DFT results

the La0.5Y0.5GaO3/LaAlO3 interface, coherently strained to (001)-oriented LaAlO3 was studied in a dielectric-dependent hybrid + spin-orbit coupling, where its valence-band edge of the first layer above that of the second layer equals -0.112 eV, its computed band gap of the first layer equals 6.286 eV and its computed band gap of the second layer equals 5.680 eV. Within HSE06 hybrid DFT, p-type transport in praseodymium oxytelluride (I4/mmm, No. 139) is found to have a maximum power factor per unit relaxation time (PF/τ) at room temperature of 38 ×10¹⁰ W/(m K² s), a maximum power factor per unit relaxation time (PF/τ) at 600 K of 87 ×10¹⁰ W/(m K² s) and a maximum power factor per unit relaxation time (PF/τ) at 900 K of 130 ×10¹⁰ W/(m K² s). Within r2SCAN meta-GGA, ScRh5Al4 (P4/mmm) is found to have a 400–700 nm absorption cross section per volume of a sphere in water in the small-particle limit of 17 μm²/μm³ and a 700–1350 nm absorption cross section per volume of a sphere in water in the small-particle limit of 6.4 μm²/μm³. Within r2SCAN meta-GGA, AlW3N5 (Pmn2_1, No. 31) is found to have a mean atomic volume of 10.2 A^3/atom. Within r²SCAN+rVV10, La2TeI2 (R-3m, No. 166) is found to have a La root mean square displacement (1D RMSD) at 0 K of 0.041 Å, a Te root mean square displacement (1D RMSD) at 0 K of 0.040 Å and an I root mean square displacement (1D RMSD) at 0 K of 0.046 Å. Within r²SCAN shifted to the HSE06 gap, BaAg2TiF8 (P2/m, No. 10) is found to have an index of refraction at 34° to the a-axis for a wavelength of 589 nm of 1.64, a nb(589 nm) of 1.65 and a refractive index n for 589 nm light polarised at 40° to the c axis of 1.69. Within r2SCAN meta-GGA, Cd3NbAu4 (P4/mmm, No. 123) is found to have a frequency of the lowest Γ-point optical mode (negative values denote imaginary frequencies) of 32.17 cm-1. Within HSE12s, Y7ScSi8 (C2/m, No. 12) (far pair) (remark: doubtful: it includes the strain energy of another functional's geometry) is found to have an E_int of the pair (< 0 for attraction) of -0.004 eV. Within r²SCAN+rVV10, ordered GaSb0.25As0.75 (P-43m, No. 215) is found to have a modulus of elasticity in shear of 43.4 GPa, a Young's modulus of 108 GPa, a Poisson's ratio ν of 0.24, a crystallographic density Dx of 5.42 g cm⁻³, a modulus of hydrostatic compression of 68.7 GPa and a universal anisotropy of 0.43. Within SevenNet-0 (machine-learned potential), CoNi2 (I4/mmm, No. 139) is found to have a frequency of the lowest Γ-point optical mode (negative values denote imaginary frequencies) of 163.4 cm-1. V2GaC MAX phase was studied in r2SCAN meta-GGA, where its ρλ figure of merit along the worst transport axis equals 18.7 ×10⁻¹⁶ Ω m². Ca6GeO8 (Fm-3m) was studied in r2SCAN meta-GGA, where its lattice thermal conductivity along the a axis at room temperature from the Boltzmann transport equation with r2SCAN equals 8.71 W m-1 K-1, its κ_lat,b (300 K, BTE, r2SCAN) equals 8.71 W m-1 K-1, its lattice contribution to the c-axis thermal conductivity at room temperature from Boltzmann transport theory at the r2SCAN level equals 8.71 W m-1 K-1, its phonon mean free path at 50% cumulative lattice thermal conductivity at room temperature (BTE, r2SCAN) equals 50.2 nm, its average lattice thermal conductivity κL at room temperature without isotope scattering (Boltzmann transport equation, r2SCAN) equals 8.83 W m-1 K-1 and its r2SCAN BTE 4ph share of heat-carrying phonon scattering at room temperature equals 3.4 %. Within DFT (PBEsol), Cs2KPdCl5F (Cm) (on the lattice of Rb2KPdCl5F) is found to have a frequency of the lowest Γ-point optical mode (negative values denote imaginary frequencies) of 44.93 cm-1. Within r2SCAN meta-GGA, RbLi(NO3)2 (C2/c, No. 15) is found to have a mean atomic volume of 14.3 A^3/atom. Within r2SCAN meta-GGA, Y10PtIn3 (P6_3/mmc, No. 194) is found to have a mean Bader charge on yttrium atoms of 1.06 e, a mean Bader charge on platinum atoms of -3.31 e and a mean Bader charge on indium atoms of -2.24 e. Within r2SCAN meta-GGA, YBi7Ti6O24 (P1, No. 1) is found to have an elastic tensor component C11 of 221 GPa, an elastic tensor component C12 of 35.1 GPa, an elastic tensor component C13 of 72.0 GPa, an elastic tensor component C22 of 179 GPa, an elastic tensor component C23 of 50.9 GPa and an elastic tensor component C33 of 114 GPa. Within r²SCAN+rVV10, MgCdSeS (P3m1, No. 156) (at 300 K) is found to have a Λ_median of heat-carrying phonons of 33 nm, a median speed of heat-carrying phonons of 2.1 km s⁻¹ and a median τ of heat-carrying phonons of 18 ps. Cu2MgI4 (Cmmm) was studied in HSE06 hybrid DFT, where its mean atomic volume equals 28.2 A^3/atom. Within r2SCAN meta-GGA, V3Ga2Al (Cmmm, No. 65) is found to have a max. atomic-sphere spin moment ms of 1.74 μB. Within r²SCAN + spin-orbit coupling, electrons as charge carriers in YIrGe2 (Immm, No. 71) (remark: The undoped crystal's own electrons and holes change the coefficient by 10 μV/K or more up to 10²⁰ per cm³ at 300 K, up to 10²¹ at 600 K and up to 10²¹ at 900 K, and the second set's often at heavier doping and lower temperature too. Those values hang on the overlap, and on giving electrons and holes the same relaxation time. HSE06 gives these bands no gap) is found to have a S (900 K, doping 1e+18 cm⁻³) of -11 uV/K, a S (900 K, doping 1e+19 cm⁻³) of -11 uV/K, a S (900 K, doping 1e+20 cm⁻³) of -11 uV/K and a S (900 K, doping 1e+21 cm⁻³) of -10 uV/K. BaCuIn (Pnma) was studied in r2SCAN meta-GGA, where its magnitude of the Cu quadrupole coupling constant equals 26.8 MHz, its highest Cu NQR frequency equals 13.6 MHz, its Vzz at the In nucleus equals -11.2 ×10²¹ V/m², its η of the EFG at In equals 0.38, its magnitude of the In quadrupole coupling constant equals 210 MHz and its highest In NQR frequency equals 34.5 MHz. A neutral Ba vacancy in KBaHgSb (F-43m) (32-atom cell) was studied in DFT (PBEsol), where its computed electronic gap between occupied and empty levels equals 0.000 eV. P-type transport in As2Se2S (R-3m, No. 166) was studied in HSE06 + spin-orbit coupling, where its maximum power factor per unit relaxation time (PF/τ) at room temperature equals 25 ×10¹⁰ W/(m K² s), its maximum power factor per unit relaxation time (PF/τ) at 600 K equals 62 ×10¹⁰ W/(m K² s) and its maximum power factor per unit relaxation time (PF/τ) at 900 K equals 93 ×10¹⁰ W/(m K² s). Within r2SCAN meta-GGA, CaLa2Y6 (P-1) is found to have a ρλ figure of merit along the worst transport axis of 71.7 ×10⁻¹⁶ Ω m². D022 niobium trialuminide was studied in SCAN+rVV10, where its computed band-gap energy equals 0.00 eV. When NbAl3 (tI8 (Al3Ti type), I4/mmm) is measured, the band gap is 0 eV (a metal, no gap). Within r2SCAN meta-GGA, Dy3Ni6Ga2 (Im-3m, No. 229) is found to have a Dy root mean square displacement (1D RMSD) at 0 K of 0.033 Å, a Ni root mean square displacement (1D RMSD) at 0 K of 0.044 Å and a Ga root mean square displacement (1D RMSD) at 0 K of 0.041 Å. Rb2Ni(CO3)2 (R-3m, No. 166) was studied in r²SCAN+U, where its net magnetization equals 0.00 μ_B/atom. Ta2FeOsAl2 (C2/m, No. 12) was studied in r2SCAN meta-GGA, where its crystallographic density Dx equals 12.32 g cm⁻³, its energy above the convex hull of competing phases equals 39 meV/atom, its E_coh per atom equals 6.38 eV atom⁻¹ and its total density of states (TDOS) at EF equals 0.60 per eV per atom. LaPdPt2Ga2 (P-3m1) was studied in r2SCAN meta-GGA, where its first-neighbor distance r(Pt–Ga) equals 2.53 Å, its first-neighbor distance r(Pd–Ga) equals 2.76 Å and its first-neighbor distance r(La–Pt) equals 3.20 Å. Within r2SCAN meta-GGA, PtAgAu4 (Cmc2_1, No. 36) is found to have a R(450 nm) of 55 %, a R(550 nm) of 61 %, a R(633 nm) of 65 % and a R(650 nm) of 67 %. Within r2SCAN meta-GGA, HfRuIrZn (Pmmm, No. 47) is found to have a heat of formation of -0.60 eV atom⁻¹. dicobalt diphosphate (P-1, No. 2) was studied in PBEsol+U, where its static dielectric constant equals 10.1.